Computed values

DFT-r2SCAN run on Ga4BP4Sb (No. 160), at 12 GPa finished: density of states N(E) averaged over approximately EF ± 0.2 eV = 0.103 states/eV per atom
DFT-r2SCAN run on orthorhombic AlAgO2 finished: shear elastic modulus = 32.0 GPa, Young's modulus = 88.3 GPa, Poisson ratio = 0.38, mass density = 5.44 g/cm^3, bulk modulus (K) = 119 GPa, universal anisotropy index (5G_V/GR + KV/KR − 6) = 0.21
DFT-PBEsol run on Mo2GaB (molybdenum gallium boride) (No. 194) finished: atomic volume = 13 Å³/atom
r²SCAN+U run on AgNi(SO4)F (P-1) finished: convex hull distance ΔE_hull = 19 meV atom⁻¹, mass density = 4.97 g/cm^3